Simulation summary

Ti2O3(HF)(OH)F·2H2O (P-1) by r2SCAN+rVV10 -> ρ_calc 2.66 g cm⁻³, energy relative to competing phases 32 meV atom⁻¹, crystal binding energy relative to isolated atoms 4.76 eV/atom
FeTaW6Se16 (Amm2) by r2SCAN+rVV10 -> ρ_calc 8.65 g cm⁻³, energy relative to competing phases 41 meV atom⁻¹, crystal binding energy relative to isolated atoms 5.03 eV/atom, density of states at the Fermi level 0.05 per eV per atom
Bi16Te23 (P-3m1) by r2SCAN+rVV10 -> ρ_calc 7.66 g cm⁻³, energy relative to competing phases 30 meV atom⁻¹, crystal binding energy relative to isolated atoms 2.76 eV/atom, density of states at the Fermi level 0.25 per eV per atom
Ca3NbO6 (Cmc21) by DFT-r2SCAN -> ρ_calc 3.49 g cm⁻³, energy relative to competing phases 151 meV atom⁻¹, crystal binding energy relative to isolated atoms 5.90 eV/atom
Pd8Ga2Te (C2/m) by DFT-r2SCAN -> ρ_calc 10.69 g cm⁻³, energy relative to competing phases 16 meV atom⁻¹, crystal binding energy relative to isolated atoms 4.15 eV/atom, density of states at the Fermi level 0.43 per eV per atom
orthorhombic perovskite CaVO3 by DFT-r2SCAN -> ρ_calc 4.33 g cm⁻³, energy relative to competing phases -14 meV atom⁻¹, crystal binding energy relative to isolated atoms 6.08 eV/atom, density of states at the Fermi level 0.31 per eV per atom; vs measured: density = 4.291 g/cm³ (perovskite type, X-ray cell volume)
AlGaSbAs (Cmmm) by DFT-HSE06 -> ρ_calc 4.453 g cm⁻³, average nearest-neighbor distance 2.519 Å, a 10.02 Å, cell parameter along the b axis 10.41 Å, unit-cell parameter c 4.193 Å, average distance d_avg from Al to the 4 nearest atoms 2.554 Å
YbTe2 (P4/nmm) by r2SCAN+rVV10 -> ρ_calc 8.18 g cm⁻³
Ag2CuRuO4 (P2/m) by r2SCAN+U -> ρ_calc 7.27 g cm⁻³, energy relative to competing phases 9 meV atom⁻¹
YReNSeF2 (P-1) by r2SCAN+rVV10 -> ρ_calc 6.84 g cm⁻³, energy relative to competing phases 94 meV atom⁻¹
FeRu3 (Pmm2) by DFT-r2SCAN -> ρ_calc 11.69 g cm⁻³, average nearest-neighbor distance 2.578 Å, a 2.668 Å, cell parameter along the b axis 4.165 Å, unit-cell parameter c 4.592 Å, average distance from the Fe site to its 12 nearest neighbors 2.615 Å
LaMnSiB3 (I4/mmm) by DFT-r2SCAN -> ρ_calc 5.16 g cm⁻³, energy relative to competing phases 27 meV atom⁻¹, crystal binding energy relative to isolated atoms 5.67 eV/atom, density of states at the Fermi level 0.35 per eV per atom